Calculated properties

| crystal | space group | method | remark | elastic tensor component C13 [GPa] | elastic tensor component C33 [GPa] | elastic tensor component C44 [GPa] | polycrystalline Poisson's ratio ν (Hill average) | v_L (polycrystal) [km s⁻¹] | isotropic aggregate V_S [km s⁻¹] |
|---|---|---|---|---|---|---|---|---|---|
| Be2SeTe | I-42d, no. 122 | GGA-PBEsol | - | 46.62 | 113.8 | 58.35 | 0.223 | 5.216 | 3.113 |
| GaInY | P3m1, no. 156 | HSE06 | doubtful: it relaxed to a cell whose proportions differ from the given one's by over 8% | 53.49 | 45.19 | 55.77 | 0.255 | 3.886 | 2.230 |